Simulation summary

| crystal | symmetry | system | functional | remark | site-exchange energy for two neighboring atoms [eV] |
|---|---|---|---|---|---|
| CaO9V4 | P4/n | Ca and V on each other's sites, charge: 0 | r2SCAN+U | ends as another defect, in which an exchanged atom lies far from the site that it was given | 3.27 |